Calculated properties

- Si₂GeSn in P2/m, monoclinic: rSCAN unit cell volume 193.9 Å³, number of formula units Z 2
- A15 SnTa₃: r²SCAN-L unit cell volume 149.7 Å³, number of formula units Z 2, volume per atom 18.71 Å³
- BP in P-6m2, hexagonal: GFN1-xTB (tight binding) (remark: doubtful: it relaxed to a cell whose proportions differ from the given one's by over 8%) unit cell volume (2 atoms) 22.03 Å³
- Cu₄NH in P-43m, cubic: PET-OMat-S (machine-learned potential) unit cell volume 65.37 Å³, number of atoms in the cell 6, volume per atom 10.89 Å³
- ArOs₂O₆ in Fd-3m, cubic: r²SCAN+rVV10 unit cell volume 1021 Å³, number of formula units Z 8
- PtGe2O6 in P42/mnm: r2SCAN unit cell volume 177.8 Å³, number of formula units Z 2
- MoNb in P2/m, monoclinic: r2SCAN unit cell volume (6 atoms) 100.3 Å³
- FeCu₂Ca₃O₆ in P4/mmm, tetragonal: PBEsol unit cell volume (Z = 1) 139.0 Å³
- Pt5Ag in P4/mmm: LDA unit cell volume (Z = 1) 89.63 Å³
- WOBr₄ in I4, tetragonal: r2SCAN unit cell volume (12 atoms) 339.0 Å³, volume per atom 28.25 Å³
- WNb₄C₅ in R-3m, rhombohedral: r2SCAN unit cell volume (hexagonal axes, Z = 3) 336.5 Å³
- Al₂PBr in Pmn2₁, orthorhombic: SevenNet-0 (machine-learned potential) unit cell volume 217.1 Å³, number of atoms in the cell 8